DFT results

According to r2SCAN, CuBiO2 (C2/m) has a lowest optical phonon at the zone centre (negative if imaginary) of 51.99 cm⁻¹.
At the r2SCAN level, CaAg3Zn2 (Cmcm) shows a volume of 19.8 Å³ per atom.